rhombohedral copper(I) ferrite, temperature: 300, mass of: Cu, mass: 16.0
functional: Boltzmann equation in r2SCAN+U, with Cu's mass set to 16
remark: without scattering by spins
lattice thermal conductivity along b at 300 K by the Boltzmann equation in r2SCAN+U, with one element's mass changed: 21.81 W/(m K)
lattice thermal conductivity along c at 300 K by the Boltzmann equation in r2SCAN+U, with one element's mass changed: 28.84 W/(m K)

spinel nickel orthogermanate, temperature: 300, mass of: Ge, mass: 28.1
functional: Boltzmann equation in r2SCAN+U, with Ge's mass set to 28.1
remark: without scattering by spins
lattice thermal conductivity along b at 300 K by the Boltzmann equation in r2SCAN+U, with one element's mass changed: 33.36 W/(m K)
lattice thermal conductivity along c at 300 K by the Boltzmann equation in r2SCAN+U, with one element's mass changed: 33.36 W/(m K)